First-principles data

r2SCAN+U run on PbCu2O2 (space group C2/c), temperature: 300 finished: lattice thermal conductivity along c at 300 K by the Boltzmann equation in r2SCAN+U = 3.20 W/(m K)